DFT results

Nb$_{2}$PdSi$_{2}$ (Immm); PET-OMAD-S (machine-learned potential); shear modulus (VRH average) 87.96 GPa; Young's modulus E in the Hill approximation 227.2 GPa; Hill-averaged Poisson ratio 0.291; longitudinal sound speed in the polycrystalline material 6.232 km s⁻¹; polycrystalline transverse sound velocity 3.382 km s⁻¹; θ$_{D}$ from elastic constants 455.1 K
Al$_{4}$SeS$_{3}$Cl$_{4}$ (P3m1); rVV10; shear modulus (VRH average) 14.13 GPa; Young's modulus E in the Hill approximation 36.35 GPa; C$_{11}$ 84.01 GPa; C$_{12}$ 26.24 GPa; C$_{13}$ 7.78 GPa; C$_{33}$ 34.38 GPa
Sc$_{3}$Al$_{2}$AgSe$_{8}$ (R3m); DFT (PBEsol); shear modulus (VRH average) 21.02 GPa; Young's modulus E in the Hill approximation 57.15 GPa; highest Γ-point phonon frequency of the simulation cell 332.6 1/cm; ΔE$_{mix}$ vs. F$\bar{4}$3m Sc$_{5}$AgSe$_{8}$ and F$\bar{4}$3m Al$_{5}$AgSe$_{8}$ -0.139 meV atom⁻¹; Hill-averaged Poisson ratio 0.360; longitudinal sound speed in the polycrystalline material 4.501 km s⁻¹